Calculated properties

## monoclinic Sc₂ZnSi₂ [#12]
r2SCAN meta-GGA results
interband ε2 (0.5 eV): 75
interband ε2 (0.75 eV): 44
interband ε2 (1 eV): 31
interband ε2 (1.25 eV): 20
interband ε2 (1.5 eV): 18
interband ε2 (2 eV): 18

## rhombohedral CaLaPS [#160]
r2SCAN+rVV10 results
energy of formation: -2.08 eV per atom

## rhombohedral Sr₂HgI₄ [#166]
r2SCAN+rVV10 results
mean Bader basin volume (Sr): 20.4 Å³
mean Bader basin volume (Hg): 49.4 Å³
mean Bader basin volume (I): 55.2 Å³

## zinc-blende MgS
PBE0 results
energy of formation: -1.58 eV per atom
measured: MgS (Fm-3m): formation enthalpy = -346 kJ/mol (298.15 K)

## Rb2PO3F [Pnma]
HSE06 hybrid DFT results
calculated least direct gap: 6.24 eV

## tetragonal ZrGeO₄ [#141]
GW (G0W0 from r2SCAN) results
calculated least direct gap: 6.89 eV
quasiparticle weight at valence top: 0.77
quasiparticle weight at conduction bottom: 0.83
calculated band gap with spin-orbit coupling: 6.90 eV
calculated least direct gap with spin-orbit coupling: 6.90 eV

## trigonal AlSCl [#164]
optB86b-vdW results
barrier to sliding: 0.80 meV/Å²
barrier to sliding, at the harder gap if there are two: 1.25 meV/Å²

## triclinic C₂₂H₂₄N₄O₄Zn [#2]
r2SCAN+rVV10 results
calculated band gap: 1.49 eV

## tetragonal TiVAl₂(100) [#139], 11.6 Å film
PET-OMat-S (machine-learned potential) results
surface energy: 1.68 J/m²

## CaAuZn2Si [I4mm], -2.4% uniaxial strain along [100]
r2SCAN+SOC results
volume: 18.4 Å³ per atom

## tetragonal Fr₂EuBr₄ [#139]
r2SCAN+rVV10 results
calculated least direct gap: 0.79 eV
calculated band gap with spin-orbit coupling: 0.49 eV

## Ca16Cr15NbO48 [P-1]
r2SCAN+U results
shear modulus: 106 GPa
Young's modulus: 268 GPa

## KEuCr2O8 [C2/m]
r2SCAN meta-GGA results
bulk over shear modulus: 1.78
longitudinal sound speed: 3.24 km/s
transverse sound speed: 1.83 km/s
mean sound speed: 2.04 km/s
Debye temperature: 234 K
minimum lattice thermal conductivity: 0.57 W/(m K)

## monoclinic AlNi₂Cu₅ [#12], at 15 GPa
r2SCAN meta-GGA results
calculated band gap: 0.00 eV

## G-phase Zr₆Co₁₆Ge₇
r2SCAN meta-GGA results
states at the Fermi level per eV per atom of its element (Zr 4d): 0.39
states at the Fermi level per eV per atom of its element (Co 3d): 0.43
states at the Fermi level per eV per atom of its element (Ge 4s): 0.008
states at the Fermi level per eV per atom of its element (Ge 4p): 0.17

## orthorhombic CaLa₂Bi₃ [#71]
r2SCAN+rVV10 results
electrons per atom (filled shells, La 5d): 2.0
electrons per atom (filled shells, La 4f): 0.1
band centre from the Fermi level (filled shells, La 4f): -0.63 eV
electrons per atom (filled shells, Bi 6s): 1.7
band centre from the Fermi level (filled shells, Bi 6s): -9.75 eV
electrons per atom (filled shells, Bi 6p): 4.0

## Cs15Na5CoMo9O40 [P1]
r2SCAN+U results
bulk modulus: 26 GPa

## La2UZrN4 [P2/m]
HSE06 hybrid DFT results
sizes of the largest moments within atomic spheres (U): 0.94 μB

## monoclinic SrAg₂MgF₆ [#14]
r2SCAN meta-GGA results
gap slope with pressure: 0.3 meV/GPa
calculated gap slope with log volume: -0.02 eV
calculated least direct gap slope with log volume: -0.35 eV
hydrostatic bulk modulus: 74.1 GPa

## TiVC [Cm]
r2SCAN meta-GGA results
density: 5.176 g/cm³
mean distance to the nearest neighbour: 2.045 Å
lattice constant a: 5.083 Å
lattice constant b: 8.892 Å
lattice constant c: 4.719 Å
β of the conventional cell: 90.34 °

## orthorhombic Au₂(SeO₃)₂(SeO₄) [#36], ruthenium atom occupying a selenium lattice site
the study of a defect (r2SCAN+rVV10, along one configuration coordinate) results
width of the defect's emission band at half its height, at 300 K: 0.41 eV
defect's Huang-Rhys factor: 4.2

## tetragonal CsTlTcFCl₅ [#105]
r2SCAN meta-GGA results
volume: 27.3 Å³ per atom

## monoclinic CuCrO₄ [#15]
r2SCAN and HSE06 results
static permittivity: 5.8

## InO [I4/mmm]
r2SCAN meta-GGA results
lattice thermal conductivity in its best direction at 300 K by the Boltzmann equation in r2SCAN: 25.13 W/(m K)
rise in the lattice thermal conductivity in r2SCAN at 300 K with one isotope of each element: 0.11 %

## hexagonal C₁₅H₁₅Hf [#176]
r2SCAN+rVV10 results
effective density of valence states at 300 K: 1.5e+21 per cm³
distance to the next valence band of its spin: 0.00 eV
distance to the valence top of the other spin: 0.92 eV

## monoclinic OsBr₆Cl₂ [#14]
r2SCAN+rVV10 shifted to the HSE06 gap results
refractive index at long wavelengths: 2.65
electronic permittivity: 7.03
refractive index at 589 nm: 2.73
birefringence at long wavelengths: 1.298
birefringence at 589 nm: 1.200
onset of direct absorption at 1 per μm: 1.45 eV

## monoclinic Al₄Ge₃SiSe₄ [#6]
r2SCAN+rVV10 results
bulk modulus: 38 GPa

## MnSn(BO3)2 [R-3], (0001) surface
r2SCAN meta-GGA results
surface energy: 1.04 J/m²

## monoclinic Al₂Ti₂TaNbO₁₂ [#8]
r2SCAN meta-GGA results
density: 5.49 g/cm³
energy above competing phases: 28 meV/atom
cohesive energy: 6.79 eV/atom

## CdBe2S2Se [Imm2], +0.8% uniaxial strain along [100]
GGA-PBEsol results
lowest optical phonon at the zone centre (negative if imaginary): 83.14 cm⁻¹
mean electronic relative permittivity: 6.219
long-wavelength refractive index (mean over directions): 2.494

## ZrMnGa5 [P4/mmm]
r2SCAN+SOC results
magnetic anisotropy constant: -0.34 MJ/m³
magnetic anisotropy energy: -0.25 meV per magnetic atom

## tetragonal YScP [#139]
r2SCAN meta-GGA results
shear modulus: 57.8 GPa
Young's modulus: 141 GPa
Poisson ratio: 0.22
density: 4.34 g/cm³
hydrostatic bulk modulus: 84.4 GPa
universal anisotropy index: 0.08